Computed values

crystal, space group, method, remark, highest zone-center phonon [cm⁻¹]
SrWN3, C2/m, DFT (r2SCAN), without LO-TO splitting, 969
WMoRhPt, #47, DFT (PBEsol), without LO-TO splitting, 214
CaGe2S3, #164, HISS, without LO-TO splitting, 294
stannite Cu2HgSnSe4, -, GAM, without LO-TO splitting, 202
SrTe3, #113, MACE-MPA-0 (machine-learned potential), without LO-TO splitting, 148
Gd3ScS, Pm-3m, DFT (PBEsol), without LO-TO splitting, 352
TiNbAl6, #123, hybrid DFT (HSE06), without LO-TO splitting, 361
La2NbAsO8, #119, DFT (r2SCAN), without LO-TO splitting, 883